Simulation summary

r2SCAN+U gives LaTi2O5 (space group Pmmn) an energy of the most stable non-altermagnetic spin configuration with respect to the most stable altermagnetic one of -35 meV per magnetic atom.